Calculations on MgAl₃Ge₃ (magnesium aluminum germanide) (R-3) with r2SCAN meta-GGA yield an electron occupation of the 3p subshell per aluminum atom of 1.9, an Al 3p-band center vs. E_F (occupied states) of -4.40 eV, an electron occupation of the 4s subshell per germanium atom of 1.4, a Ge 4s-band center vs. E_F (occupied states) of -8.07 eV, an electron occupation of the 4p subshell per germanium atom of 3.2 and a Ge 4p-band center vs. E_F (occupied states) of -2.52 eV.
Calculations on the (100) surface plane of Pd₃AuIn intermetallic (Cmcm) (film thickness 6.9 Å) with DFT (PBEsol) yield an electron work function of 4.99 eV.
With r²SCAN+SOC, we obtain for holes in Ba₃Sb₂O (Pbam) (remark: The undoped crystal's own electrons and holes change the coefficient by 10 μV/K or more up to 10¹⁸ per cm³ at 600 K and up to 10¹⁹ at 900 K, and the second set's often at heavier doping and lower temperature too. Those values, of which some even have their sign reversed, hang on the gap, and on giving electrons and holes the same relaxation time. r2SCAN usually makes a gap too narrow. HSE06 gives these bands a gap of 0.90 eV) a S (300 K, doping 1e+18 cm⁻³) of 538 μV/K, a S (300 K, doping 1e+19 cm⁻³) of 344 μV/K, a S (300 K, doping 1e+20 cm⁻³) of 173 μV/K and a S (300 K, doping 1e+21 cm⁻³) of 40 μV/K.
Calculations on In₂TeSe₄ (C2) with r²SCAN+rVV10 yield a density of 5.53 g/cm^3 and an E_coh per atom of 3.13 eV per atom.
Calculations on C₈H₈BrN₃O₂S (P-1) with r²SCAN+rVV10 shifted to the HSE06 gap yield a long-wavelength refractive index of 1.83, a clamped-ion dielectric permittivity ε(∞) of 3.33, a n at 589 nm of 1.88, an optical birefringence (λ → ∞) of 0.322, a birefringence value (Δn) at λ = 589 nm of 0.363 and an Abbe value of 20.
With HSE06 hybrid DFT, we obtain for NaTlCa₂O₄ (sodium thallium calcium oxide) (Imma) a calculated E_g^dir of 2.97 eV, a calculated fundamental gap including spin–orbit effects of 2.59 eV and a calculated lowest direct bandgap including spin-orbit interaction of 2.98 eV.
Calculations on CsCl₄ (cesium chloride) (P2₁/c) with r²SCAN+rVV10 yield a V/N of 30.9 Å³/atom.
Calculations on the (112) surface plane of NiCu₆Ge (nickel copper germanide) (P4/mmm) with RPBE (remark: on (112), next to Cu and Ni) yield a RPBE energy of H₂ fragments coadsorbed on neighboring sites of -0.63 eV.
With r²SCAN with HSE06 band edges, we obtain for antisite selenium on the zinc sublattice in ZnBe₃Se₄ (zinc beryllium selenide) (P-43m) (in the growth limit that most favours this defect) (remark: further charges may be stable) a defect formation energy E^f for a mid-gap Fermi level of 2.38 eV.
Calculations on ScZrRuCo (P4mm) (+2.4% biaxial strain in the (100) plane, other dimensions held) with HSE06 hybrid DFT yield a lowest Γ-point phonon frequency excluding acoustic modes (imaginary reported as negative) of 122.8 1/cm.
Calculations on TiMnRhGe (titanium manganese rhodium germanide) (F-43m) ((001) biaxial strain, ε_∥ = +1.6%, ε_⊥ = 0) with MACE-MPA-0 (machine-learned potential) yield an E_strain of 7.583 meV per atom and an average of the two in-plane principal stresses (tension taken as positive) of 5.239 GPa.
Calculations on Sn₂As₂Te₅ (P-3m1) with r²SCAN+rVV10 shifted to the HSE06 gap yield a long-wavelength refractive index of 8.66, a clamped-ion dielectric permittivity ε(∞) of 75.1, a n at 589 nm of 4.31, an optical birefringence (λ → ∞) of 1.069, a birefringence value (Δn) at λ = 589 nm of 0.297 and a photon energy at which the direct absorption coefficient reaches 1 μm⁻¹ of 0.30 eV.
With HSE06 hybrid DFT, we obtain for CaEuTe₂ (calcium europium telluride) (R-3m) a calculated E_g^dir of 1.72 eV.
With r²SCAN+rVV10, we obtain for Rh(111) on MoN(10−10) (δ-MoN structure) a work of separation of 3.41 J m-2, a work of adhesion (capped at twice the metal surface energy) of 3.41 J m-2, a θ_c of 73.8 degrees and an interfacial distance of 1.66 Å.
With r²SCAN+U, we obtain for NiGe(BO₃)₂ (R-3) (T/K = 300) a phonon thermal conductivity in the a direction inside one 100 nm grain of 14 W/m·K, a b-axis lattice thermal conductivity of a single 100 nm grain of 14 W/m·K and a c-axis κ_ph within one 100 nm crystallite of 9.3 W/m·K.
With r2SCAN meta-GGA, we obtain for Y₃Lu₃Ta₂O₁₄ (yttrium lutetium tantalum oxide) (C2) a V/N of 13.1 Å³/atom.